Simulation summary

CaYAgSe3 (P21/m) by r²SCAN+rVV10 -> energy above hull (E$_{hull}$) 36 meV/atom, atomization energy per atom 4.67 eV per atom, density ρ 5.35 g/cm^3
orthorhombic GeNaO$_4$Rh (Imma, No. 74) by r²SCAN -> E$_{form}$ -1.58 eV per atom